{"compound": "Zn2Eu3Sb3O14", "space_group": "R-3m", "method": "DFT-r2SCAN", "energy of formation [eV/atom]": -2.2}